{"compound": "Zn₅STe₄", "space_group": "Imm2, no. 44", "method": "SCAN+rVV10", "remark": "doubtful: the cell isn't fully relaxed", "unit cell volume [Å³]": 519.0, "number of formula units Z": 2}
{"compound": "PtNi₂B", "space_group": "Cmcm, no. 63", "method": "PET-OMat-S (machine-learned potential)", "unit cell volume [Å³]": 171.1, "number of formula units Z": 4}
{"compound": "SiB₆ (silicon hexaboride)", "space_group": "Pm3̄m, no. 221", "method": "revTPSS", "unit-cell volume [Å³]": 69.72, "number of atoms in the cell": 7}
{"compound": "LiCe₄S₅", "space_group": "I4/m, no. 87", "method": "DFT-r2SCAN", "unit-cell volume [Å³]": 476.8, "number of formula units Z": 2}
{"compound": "R8 germanium", "space_group": "R3̄, no. 148", "method": "MACE-MPA-0 (machine-learned potential)", "unit cell volume (hexagonal axes) [Å³]": 518.4, "number of atoms in the cell": 24, "volume per atom [Å³]": 21.60}
{"compound": "Na3Ca2BiO6", "space_group": "Fddd", "method": "DFT-r2SCAN", "unit cell volume [Å³]": 1281, "number of atoms in the cell": 96}
{"compound": "WMoSSe₃", "space_group": "P2₁/m, no. 11", "method": "rev-vdW-DF2", "unit-cell volume [Å³]": 239.5, "number of atoms in the cell": 12}
{"compound": "GaRh₃", "space_group": "I4/mmm, no. 139", "method": "HISS", "cell volume (8 atoms) [Å³]": 107.7}
{"compound": "Hf₃Zr₅C₂N₂", "space_group": "C2, no. 5", "method": "MACE-MPA-0 (machine-learned potential)", "unit cell volume [Å³]": 394.4, "number of formula units Z": 2}
{"compound": "LiGeBiTe₃", "space_group": "P3m1, no. 156", "method": "PET-OMat-S (machine-learned potential)", "conventional cell volume [Å³]": 176.1, "number of atoms in the cell": 6}
{"compound": "InAl2N3", "space_group": "Cmc21", "method": "DFT-r2SCAN", "conventional cell volume (Z = 4) [Å³]": 284.7, "volume per atom [Å³]": 11.86}
{"compound": "CeB₆ (cerium hexaboride)", "space_group": "Pm3̄m, no. 221", "method": "vdW-DF2", "unit cell volume [Å³]": 72.38, "number of atoms in the cell": 7}
{"compound": "Ir2PbGe", "space_group": "P-6m2", "method": "HISS", "volume of the conventional unit cell [Å³]": 72.53, "number of atoms in the cell": 4}
{"compound": "InAl₃AsBi₃", "space_group": "Amm2, no. 38", "method": "MACE-MPA-0 (machine-learned potential)", "conventional cell volume [Å³]": 512.9, "number of formula units Z": 2, "volume per atom [Å³]": 32.06}
{"compound": "Ru₂Co₂PtSi₁₀", "space_group": "R3m, no. 160", "method": "DFT-r2SCAN", "unit cell volume (hexagonal axes, 45 atoms) [Å³]": 633.3}
{"compound": "ZnBeSi₂N₄", "space_group": "I4̄, no. 82", "method": "DFT-HSE06", "volume of the conventional unit cell [Å³]": 148.2, "number of formula units Z": 2}
{"compound": "LiCrB2O5(OH)", "space_group": "C2", "method": "r2SCAN+U", "unit cell volume (44 atoms) [Å³]": 332.2, "volume per atom [Å³]": 7.550}
{"compound": "NaIrF6", "space_group": "R-3", "method": "CHGNet 0.3.0 (machine-learned potential)", "volume of the conventional unit cell (hexagonal axes, 24 atoms) [Å³]": 378.9}
{"compound": "Ta₈InTe", "space_group": "P4/mmm, no. 123", "method": "r2SCAN+rVV10", "unit-cell volume (20 atoms) [Å³]": 399.8}
{"compound": "LiO (lithium peroxide)", "space_group": "Immm, no. 71", "method": "DFT-HSE06", "unit-cell volume [Å³]": 67.78, "number of atoms in the cell": 8, "volume per atom [Å³]": 8.472}
{"compound": "MgZrO₃ (magnesium zirconate)", "space_group": "Cm, no. 8", "method": "rigid-ion Morse (force field)", "unit-cell volume [Å³]": 364.9, "number of formula units Z": 6}
{"compound": "NaBeP", "space_group": "P63/mmc", "method": "r2SCAN+rVV10", "unit cell volume [Å³]": 101.3, "number of atoms in the cell": 6}
{"compound": "Sb₂RuTiO₆", "space_group": "C2/m, no. 12", "method": "DFT-PBEsol", "volume of the conventional unit cell (Z = 2) [Å³]": 247.8}
{"compound": "C18H16N2O4", "space_group": "P-1", "method": "HSE06+D3", "unit-cell volume (40 atoms) [Å³]": 380.8}
{"compound": "YIn", "space_group": "Cmcm, no. 63", "method": "DFT-r2SCAN", "unit-cell volume [Å³]": 226.6, "number of atoms in the cell": 8, "volume per atom [Å³]": 28.32}
{"compound": "YGaCO", "space_group": "P6₃mc, no. 186", "method": "DFT-HSE06", "volume of the conventional unit cell (8 atoms) [Å³]": 108.7}
{"compound": "Al₃As₂Sb", "space_group": "P31m, no. 157", "method": "PET-OMat-S (machine-learned potential)", "unit cell volume (12 atoms) [Å³]": 307.6, "volume per atom [Å³]": 25.64}
{"compound": "Mo₄CuGa", "space_group": "I422, no. 97", "method": "DFT-PBEsol", "unit cell volume (12 atoms) [Å³]": 175.2}
{"compound": "K₃Ta₂TcO₈F", "space_group": "P4/mmm, no. 123", "method": "DFT-r2SCAN", "unit cell volume [Å³]": 382.8, "number of atoms in the cell": 30}
{"compound": "Mn₃Al₂Ge", "space_group": "P4/mmm, no. 123", "method": "DFT-r2SCAN", "cell volume V [Å³]": 84.90, "number of formula units Z": 1}
{"compound": "SnO2", "space_group": "Pbca", "method": "vdW-DF3-opt1", "unit cell volume [Å³]": 307.6, "number of atoms in the cell": 24}
{"compound": "In₂Ga₂Al₃Sb₇", "space_group": "R3m, no. 160", "method": "DFT-PBEsol", "unit cell volume (hexagonal axes) [Å³]": 1282, "number of formula units Z": 3}